Simulation summary

| compound | symmetry | system | method | remark | result |
|---|---|---|---|---|---|
| Ga2MgSiN4 | I-42m | - | r2SCAN | - | maximum e33 over all directions 0.63 C/m²; piezoelectric coefficient d33 maximized over crystal orientation 2.0 pC/N; maximum shear piezoelectric response d_shear 5.0 pC/N; absolute hydrostatic piezoelectric constant dh 0.0 pC/N; maximum longitudinal piezoelectric voltage coefficient g33* 24.3 mV m/N; maximum k_t² 1.2 % |
| ZnPd5Hf | P4/mmm | - | r2SCAN | - | Bader partial charge averaged over Hf sites 1.87 e; Bader partial charge averaged over Pd sites -0.46 e; Bader partial charge averaged over Zn sites 0.42 e |
| ScAsS | P4/nmm | (001) surface | r2SCAN+rVV10 | - | surface ionization potential (IP) 5.70 eV |
| GaSiAsS | P3m1 | at 300 K | r2SCAN+rVV10 | - | cubic-to-harmonic force ratio in percent at classical thermal displacements 16; four-phonon scattering as a percentage of all scattering of heat-carrying phonons 10; 100 × κC/(κP + κC) 0.00 |
| EuLi2SiO4 | P3_121 | at 600 K | r2SCAN | - | cubic-to-harmonic force ratio in percent at classical thermal displacements 23; four-phonon scattering as a percentage of all scattering of heat-carrying phonons 9; 100 × κC/(κP + κC) 30 |
| Y5Mg4Al | P4/mmm | - | r2SCAN | - | imaginary part of the interband dielectric function at 0.5 eV 41; imaginary part of the interband dielectric function at 0.75 eV 23; imaginary part of the interband dielectric function at 1 eV 24; imaginary part of the interband dielectric function at 1.25 eV 25; imaginary part of the interband dielectric function at 1.5 eV 25; imaginary part of the interband dielectric function at 2 eV 17 |
| Ga2InB2P5 (11-20) surface | R3m | 5.4 Å film | r2SCAN | doubtful: the cells may differ in a second way, such as a distortion that only some of them made, so their differences needn't come from the stated change | specific surface energy 0.53 J/m2 |
| Cu2Cd2Ca3As4 | P-3m1 | -2.25% biaxial strain in the (11-20) plane, other dimensions held | r2SCAN | - | theoretical bandgap energy 0.41 eV |
| Mg3S2Se | Cc | - | HISS | - | theoretical smallest valence-to-conduction band gap at the same k-point 4.583 eV |
| AlHf2 | I4/mcm | - | PBEsol with spin–orbit coupling | - | superconducting energy gap 0.20 meV; relative variation of the superconducting energy gap Δ 65 %; London length λL 70 nm; ξ 220 nm; electronic specific heat coefficient γ including electron-phonon enhancement 10 mJ/(K² mol of formula units); total DOS at the Fermi level (both spins) 0.91 per eV per atom |
| YCo2P2 | P4/nmm | - | r2SCAN | - | total magnetic moment per atom 0.13 Bohr magnetons per atom |
| CdN2H6Br2 | C2/m | - | HSE06 | - | theoretical Eg^dir 4.60 eV; theoretical fundamental gap including spin–orbit effects 4.53 eV |
| PuMnPbO5 | P-1 | - | r2SCAN+U | - | ΔEf -2.16 eV/atom |
| Ag5AsSe4 | P1 | holes | HSE06 with spin–orbit coupling | - | thermoelectric power (TEP) at 300 K with doping of 1e+18 per cubic centimetre 522 uV/K; thermoelectric power (TEP) at 300 K with doping of 1e+19 per cubic centimetre 327 uV/K; thermoelectric power (TEP) at 300 K with doping of 1e+20 per cubic centimetre 152 uV/K; thermoelectric power (TEP) at 300 K with doping of 1e+21 per cubic centimetre 41 uV/K |
| PbAuSm | P6_3mc | - | r2SCAN | 4f moments left out | total magnetic moment per atom 0.00 Bohr magnetons per atom |
| USeBr | P-1 | - | r2SCAN+rVV10 shifted to the HSE06 gap | - | refractive index extrapolated to infinite wavelength 2.49; electronic dielectric constant 6.18; refractive index at 589 nm 2.88; double refraction at long wavelengths 0.184; optical birefringence at 589 nm 0.346; direct absorption onset at α = 1 μm⁻¹ 1.80 eV |
| AgTiTeO6 | C2/c | - | r2SCAN | - | pressure derivative of the band gap 5.2 meV/GPa; theoretical band gap volume deformation potential -0.42 eV; theoretical rate of change of the minimum vertical gap with the natural logarithm of volume -1.03 eV; d ln M/d ln V 0.07; hydrostatic bulk modulus 80.6 GPa |
| terbium oxide selenide (Tb2O2Se) | P-3m1 | - | Boltzmann equation in r2SCAN | - | off-diagonal fraction κOD/κL at 300 K (BTE, r2SCAN) 0.63 %; ratio of maximum to minimum directional lattice thermal conductivity at 300 K from the Boltzmann transport equation with the r2SCAN functional 1.64; worst-direction phonon thermal conductivity kph at 300 K (Boltzmann transport, r2SCAN) 10.62 W/(m K); mean relative phonon linewidth at 300 K (BTE, r2SCAN) 1.07 %; mean phonon thermal conductivity at 300 K calculated with the r2SCAN functional 15.2 W/(m K) |
| IrCaTeO6 | P-31c | - | r2SCAN | - | principal component of the electric field gradient at the oxygen site -12.3 ×10²¹ V/m²; EFG asymmetry (O) 0.68; modulus of the oxygen nuclear quadrupole coupling e²Qq/h 7.64 MHz; frequency of the uppermost O NQR line 2.13 MHz |
| Mg3Zn2Sn | P4/mmm | - | SOGGA | - | volume 19.2 Å^3/atom |
| LaIr2Si2N | I4/mmm | - | r2SCAN | - | ħω_p (intraband, unscreened) 4.12 eV; minimum Drude plasma frequency over polarization directions 3.94 eV; lowest plasmon frequency 1.36 eV; width of the transparent window on the high-energy side of the plasmon 0.00 eV; solar absorptance of an opaque sample 59 %; luminous transmittance T_lum for a 10 nm thin film 44 % |
| BiLa3O7 | Cmcm | - | r2SCAN | - | F_vib(50 K) 51 meV/atom; F_vib(100 K) 49 meV/atom; F_vib(200 K) 36 meV/atom; F_vib(298 K) 15 meV/atom; F_vib(600 K) -89 meV/atom; F_vib(1000 K) -285 meV/atom |
| SiO2(10-10) (P3_221) covered by NbIr3(111) (Pm-3m) | - | - | r2SCAN+rVV10 with HSE06 band edges | this method failed a lab check: a barrier's change between two metals on one substrate | Ec − EF at the interface 3.75 eV; EF − Ev at the interface 4.12 eV |
| ThAuRbTe3 | Cmcm | - | r2SCAN+rVV10 | - | mean Bader basin volume V_Bader of Rb 28.3 Å³; mean Bader basin volume V_Bader of Au 26.7 Å³; mean Bader basin volume V_Bader of Th 23.2 Å³; mean Bader basin volume V_Bader of Te 42.6 Å³ |